First-principles data

- CsHoCdTe3 (Cmcm), Zr on Ho's site: r2SCAN+rVV10 with HSE06 band edges emission width at 300 K (hole capture at charge 0) 0.29 eV
- orthorhombic BaGeO$_3$, $\mathrm{F_{O}}$ center, 4a site at (0.24, 0.1, 0.59): r2SCAN with HSE06 band edges emission width at 300 K (hole capture at charge -1) 0.74 eV